Formula	Space group	System	Functional	Remark	Result
MgV2S3	R-3c	-	PBEsol+DMFT at 600 K	-	DMFT magnetic-ion character of the band-edge states (lesser of the two edge values, 0 if there is no gap or a broad band defines it) 86 %
InMgY	No. 194	-	r2SCAN	-	average volume of yttrium atoms by Bader partitioning 19.3 Å^3; average volume of magnesium atoms by Bader partitioning 8.8 Å^3; average volume of indium atoms by Bader partitioning 47.3 Å^3
In3AsP2	Cc	O on P's site, site 4a at 0.38 0.42 0.13	r2SCAN+rVV10 with HSE06 band edges	-	no. of unpaired e⁻ (charge +1) 0.00; no. of unpaired e⁻ (charge 0) 1
W(110)/RuSi(110)	-	-	r2SCAN+rVV10	-	ideal work of separation 4.66 J/m²; adhesion energy Wad (capped at twice the metal's surface energy) 4.66 J/m²; contact angle θ 79 °; interface spacing 2.17 Å
xenotime-type AsO4Sc	-	-	r2SCAN	-	vibrational free energy at 50 K 77 meV atom⁻¹; vibrational free energy at 100 K 76 meV atom⁻¹; vibrational free energy at 200 K 68 meV atom⁻¹; vibrational free energy at 298 K 54 meV atom⁻¹; vibrational free energy at 600 K -24 meV atom⁻¹; vibrational free energy at 1000 K -181 meV atom⁻¹
Nb	No. 70	-	r2SCAN	-	CIELAB lightness 84; CIELAB a* (+ red, − green) -3; b* (CIELAB color) 5; chroma C* 6
NbTe2	-	sheet	vdW-DF3-opt2	-	workfunction 5.26 eV
AuNdS2 (01-12)	No. 166	-	r2SCAN+rVV10	-	surface formation energy 0.51 J/m²
Cs2GePb	No. 120	-	r2SCAN	-	formation enthalpy -0.34 eV atom⁻¹
CoMn3	No. 123	-	r2SCAN	-	d(log moment)/d(log volume) 0.75; bulk modulus (K) 104 GPa
Bi2InO4Cl	P4/mmm	-	r2SCAN	-	mh (∥ ab) 0.92 mₑ; hole effective mass along [001] 1.3 mₑ
ScZn6Zr	No. 187	-	r2SCAN	-	Sc 3d orbital occupancy per atom 2.4; occupied Sc 3d band center relative to the Fermi level -1.66 eV; Zr 4d orbital occupancy per atom 4.0; occupied Zr 4d band center relative to the Fermi level -1.84 eV; Zn 3d orbital occupancy per atom 10; occupied Zn 3d band center relative to the Fermi level -7.46 eV
CeHo3S6	No. 11	at 600 kelvin	r2SCAN	-	lattice contribution to the thermal conductivity along a within one grain of size 100 nm 1.1 W/mK; intragranular κ_lat along the b axis (grain size 100 nm) 1.8 W/mK; single-grain lattice thermal conductivity κl (c axis, 100 nm grain) 1.3 W/mK
Ge16Se57S27 glass (at.%)	-	-	r2SCAN with HSE06's shift	a learned potential made the glass; this method failed a lab check: Tauc gap, between like materials	theoretical Tauc gap 1.843 eV
Ni3Pt6Rh2	No. 2	-	r2SCAN	-	shortest Ni–Pt bond length 2.63 Å; shortest Ni–Rh bond length 2.66 Å; shortest Rh–Pt bond length 2.67 Å
O18Pb2Se5V3	No. 62	-	PBE+D3	D3 may have made this false; in its own antiferromagnetic order	net magnetic moment μ 0.00 Bohr magnetons per atom